First-principles data

| Compound | Space group | Case | Theory | Direction-averaged surface stress (tensile positive) [N/m] |
|---|---|---|---|---|
| Br6K2Se (201) surface | P4/mnc | terminated by half a plane of Br over half a plane of Br, half a plane of K2Br2, half a plane of Br, Se, half a plane of Br and K2Br2 | r2SCAN+rVV10 | 0.1 |
| NiRuGa2 | P4/mmm | (001) surface, ending in half a plane of Ga over NiRu | DFT-r2SCAN | 2.2 |
| Cu2P2Zr (10-11) surface | P-3m1 | terminated by Cu over P | DFT-r2SCAN | -0.2 |
| BaPt4Si4 (310) surface | I4/m | terminated by Si over Pt | DFT-r2SCAN | 1.5 |
| FeZr3 (100) surface | C2/m | terminated by Zr over 2 Zr | DFT-r2SCAN | 0.9 |
| FFeO3Te (011) surface | P2_1/c | terminated by F over F and TeO | r2SCAN+U | 0.1 |
| IrMg2Sr (001) surface | Cmcm | terminated by Mg over SrIr | DFT-r2SCAN | 1.1 |
| BiTe5Y5 (001) surface | C2/m | terminated by half a plane of Te over YTe | r2SCAN+rVV10 | 0.4 |
| Bi2LaS6Sr (010) surface | P2_1/c | terminated by S over S (out of BiS), Bi (out of BiS) and S | r2SCAN+rVV10 | 0.5 |
| CoLa2Si3 (20-21) surface | P6/mmm | terminated by CoSi3 over 4 La | DFT-r2SCAN | 1.0 |
| CuSe2 | Pnnm | (100) surface, ending in Se over Cu | DFT-r2SCAN | 1.1 |
| AlInO4Zn (110) surface | Cmcm | terminated by ZnAl over O | DFT-r2SCAN | -0.4 |
| CaCuRhO4 | Imma | (101) surface, ending in half a plane of Cu over Ca | DFT-r2SCAN | 0.3 |
| L12 Pt3Sn (100) surface | - | terminated by half a plane of PtSn over 2 Pt | DFT-r2SCAN | 1.5 |
| InRuSc2 (100) surface | P4/mmm | terminated by half a plane of Sc over RuIn | DFT-r2SCAN | 1.3 |
| MgAu2 | Cmcm | (001) surface, ending in MgAu2 over MgAu2 | DFT-r2SCAN | 1.8 |